Calculated properties

When V2Ru5Ir in Cm is calculated with r2SCAN, the unit cell volume (Z = 2) is 215.8 Å³ and the volume per atom is 13.49 Å³.

We ran LDA on W₆GeSi in Pm-3, #200 and found that its volume of the unit cell is 117.9 Å³ and its number of formula units Z is 1.